monoclinic OsAsP (P2/m, no. 10)
functional: ensemble Monte Carlo (on r²SCAN's valleys corrected by HSE06)
drift velocity of electrons at 100 kV/cm: 0.93 10⁷ cm/s